NaCePo2 (R-3m) by r2SCAN+rVV10 -> Ce spin moment magnitude (with SOC) 1.06 μB
GdMnTeO6 (C2/c) by r2SCAN+U -> Gd spin moment magnitude (with SOC) 6.84 μB, Mn spin moment magnitude (with SOC) 3.36 μB, total spin magnetic moment with spin-orbit coupling 10.97 μB per formula unit
TlAgRuF6 (C2) by r2SCAN meta-GGA -> Ru spin moment magnitude (with SOC) 1.17 μB
HfCo7 (P4/mmm) by r2SCAN meta-GGA -> Hf spin moment magnitude (with SOC) 0.31 μB, total spin magnetic moment with spin-orbit coupling 10.44 μB per formula unit
Bi2CdNpO8 (Cmmm) by r2SCAN meta-GGA -> Np spin moment magnitude (with SOC) 0.97 μB, total spin magnetic moment with spin-orbit coupling 1.08 μB per formula unit
Cs2PuO2Br4 (C2/m) by r2SCAN+rVV10 -> Pu spin moment magnitude (with SOC) 1.50 μB, total spin magnetic moment with spin-orbit coupling 1.87 μB per formula unit
ZnPtPuO6 (P-31c) by r2SCAN meta-GGA -> Pu spin moment magnitude (with SOC) 1.97 μB
FrEuW2O8 (C2/c) by r2SCAN+U -> Eu spin moment magnitude (with SOC) 5.95 μB, total spin magnetic moment with spin-orbit coupling 5.97 μB per formula unit